formula, space group, method, result
Y(CH3ON)2(HCO2)3, C2, r²SCAN, mean Bader basin volume (N) 16.9 Å³; mean Bader basin volume (H) 4.7 Å³; mean Bader basin volume (Y) 12.2 Å³; mean Bader basin volume (C) 6.3 Å³; mean Bader basin volume (O) 15.7 Å³
titanite-type AlCaFO4Si, -, r²SCAN, mean Bader basin volume (Ca) 11.5 Å³; mean Bader basin volume (Al) 3.1 Å³; mean Bader basin volume (Si) 2.8 Å³; mean Bader basin volume (O) 14.4 Å³; mean Bader basin volume (F) 11.1 Å³
RhW2, I4/mmm, r²SCAN, mean Bader basin volume (W) 15.1 Å³; mean Bader basin volume (Rh) 15.2 Å³
AsBaFSe2, P-1, r2SCAN+rVV10, mean Bader basin volume (Ba) 24.3 Å³; mean Bader basin volume (As) 24.4 Å³; mean Bader basin volume (Se) 33.4 Å³; mean Bader basin volume (F) 14.4 Å³
Au2PoS, Cm, r2SCAN+rVV10, mean Bader basin volume (Au) 24.3 Å³; mean Bader basin volume (Po) 27.8 Å³; mean Bader basin volume (S) 21.3 Å³
CuTi2Se4, C2/m, r²SCAN, mean Bader basin volume (Cu) 12.0 Å³; mean Bader basin volume (Ti) 9.9 Å³; mean Bader basin volume (Se) 26.3 Å³
ordered BaTe0.5S0.5, Pmmn, r2SCAN+rVV10, mean Bader basin volume (Ba) 28.9 Å³; mean Bader basin volume (Te) 53.0 Å³; mean Bader basin volume (S) 40.3 Å³
Au2BiGa, C2/m, r²SCAN, mean Bader basin volume (Au) 23.8 Å³; mean Bader basin volume (Ga) 14.0 Å³; mean Bader basin volume (Bi) 25.1 Å³
C15H8F2O, Pmn21, r2SCAN+rVV10, mean Bader basin volume (C) 10.6 Å³; mean Bader basin volume (H) 6.4 Å³; mean Bader basin volume (O) 20.1 Å³; mean Bader basin volume (F) 16.8 Å³
GeN2Sr, I-42d, r²SCAN, mean Bader basin volume (Sr) 16.7 Å³; mean Bader basin volume (Ge) 9.3 Å³; mean Bader basin volume (N) 15.6 Å³
Ge2La4Sn5, P2/m, r²SCAN, mean Bader basin volume (La) 24.7 Å³; mean Bader basin volume (Sn) 32.6 Å³; mean Bader basin volume (Ge) 26.2 Å³
ordered Ba0.5Ca0.5MgGa, P-3m1, r²SCAN, mean Bader basin volume (Ba) 33.0 Å³; mean Bader basin volume (Ca) 15.2 Å³; mean Bader basin volume (Mg) 12.1 Å³; mean Bader basin volume (Ga) 48.2 Å³
KPaPdTe3, Cmcm, r2SCAN+rVV10, mean Bader basin volume (K) 21.4 Å³; mean Bader basin volume (Pd) 22.3 Å³; mean Bader basin volume (Pa) 21.6 Å³; mean Bader basin volume (Te) 39.5 Å³
Ag3ITe, R3, r2SCAN+rVV10, mean Bader basin volume (Ag) 21.1 Å³; mean Bader basin volume (Te) 31.5 Å³; mean Bader basin volume (I) 36.4 Å³
AgSi4Zr4, C2/m, r²SCAN, mean Bader basin volume (Zr) 15.2 Å³; mean Bader basin volume (Ag) 19.3 Å³; mean Bader basin volume (Si) 19.7 Å³
BaNbRuAs2, I-4m2, r²SCAN, mean Bader basin volume (Ba) 26.3 Å³; mean Bader basin volume (Nb) 15.0 Å³; mean Bader basin volume (Ru) 20.4 Å³; mean Bader basin volume (As) 25.5 Å³
AlScZr2, I4/mmm, r²SCAN, mean Bader basin volume (Sc) 13.6 Å³; mean Bader basin volume (Zr) 22.1 Å³; mean Bader basin volume (Al) 26.9 Å³
Ba2O6TaTi, Immm, r2SCAN+U, mean Bader basin volume (Ba) 21.1 Å³; mean Bader basin volume (Ti) 8.1 Å³; mean Bader basin volume (Ta) 8.9 Å³; mean Bader basin volume (O) 12.7 Å³
As2La3Se, Immm, r2SCAN+rVV10, mean Bader basin volume (La) 23.1 Å³; mean Bader basin volume (As) 35.4 Å³; mean Bader basin volume (Se) 33.7 Å³
NbSi6V2, C222, r²SCAN, mean Bader basin volume (Nb) 13.1 Å³; mean Bader basin volume (V) 9.9 Å³; mean Bader basin volume (Si) 14.4 Å³
SrMg2As2, P-3m1, r2SCAN+rVV10, mean Bader basin volume (Sr) 19.7 Å³; mean Bader basin volume (Mg) 7.0 Å³; mean Bader basin volume (As) 45.1 Å³
C28H16N4O2S2, P-1, r2SCAN+rVV10, mean Bader basin volume (C) 9.7 Å³; mean Bader basin volume (H) 6.3 Å³; mean Bader basin volume (O) 14.1 Å³; mean Bader basin volume (N) 22.8 Å³; mean Bader basin volume (S) 24.3 Å³
CaAu11In, C2/m, r²SCAN, mean Bader basin volume (Ca) 14.4 Å³; mean Bader basin volume (Au) 20.3 Å³; mean Bader basin volume (In) 15.1 Å³
Ta3Te2Se4, P-6m2, r2SCAN+rVV10, mean Bader basin volume (Ta) 14.7 Å³; mean Bader basin volume (Te) 31.1 Å³; mean Bader basin volume (Se) 28.9 Å³
Ag3Ga8La3, Immm, r²SCAN, mean Bader basin volume (La) 22.4 Å³; mean Bader basin volume (Ag) 20.7 Å³; mean Bader basin volume (Ga) 19.7 Å³
BaWF5, C2/c, r2SCAN+U, mean Bader basin volume (Ba) 25.4 Å³; mean Bader basin volume (W) 14.7 Å³; mean Bader basin volume (F) 17.1 Å³
In3PdTi12, P4/mmm, r²SCAN, mean Bader basin volume (Ti) 14.8 Å³; mean Bader basin volume (Pd) 25.9 Å³; mean Bader basin volume (In) 27.9 Å³
Y6AsTe3S2, C2/m, r2SCAN+rVV10, mean Bader basin volume (Y) 16.3 Å³; mean Bader basin volume (As) 32.9 Å³; mean Bader basin volume (Te) 39.2 Å³; mean Bader basin volume (S) 28.2 Å³
NiAl2TeO6, C2/c, r2SCAN+U, mean Bader basin volume (Ni) 9.1 Å³; mean Bader basin volume (Al) 3.6 Å³; mean Bader basin volume (Te) 14.3 Å³; mean Bader basin volume (O) 13.9 Å³
MnC6O6N2H6S2F6, P-1, r2SCAN+U+rVV10, mean Bader basin volume (F) 15.5 Å³
P2S6Zr, R3, r2SCAN+rVV10, mean Bader basin volume (Zr) 13.0 Å³; mean Bader basin volume (P) 10.9 Å³; mean Bader basin volume (S) 29.6 Å³
MoO2F, Cm, r2SCAN+U, mean Bader basin volume (Mo) 9.6 Å³; mean Bader basin volume (O) 15.3 Å³; mean Bader basin volume (F) 14.7 Å³